Within a learned potential, harmonic, at constant volume, on a structure that the potential relaxed and DFT didn't, hexagonal GaNi in P6/mmm, no. 191 is found to have a harmonic heat capacity at 298 K by a learned potential of 46.4 J/(mol K).
Within a learned potential, harmonic, at constant volume, on a structure that the potential relaxed and DFT didn't, monoclinic MoScO₄ in C2/m, no. 12 is found to have a harmonic heat capacity at 298 K by a learned potential of 110.4 J/(mol K).
Within a learned potential, harmonic, at constant volume, on a structure that the potential relaxed and DFT didn't, monoclinic CsSbS₂ in C2/c, no. 15 is found to have a harmonic heat capacity at 298 K by a learned potential of 94.0 J/(mol K).
orthorhombic RhNiCr in Pmma, no. 51 was studied in PET-OMat, harmonic, at constant volume, on a structure that the potential relaxed and DFT didn't, where its harmonic heat capacity at 298 K by a learned potential equals 70.2 J/(mol K).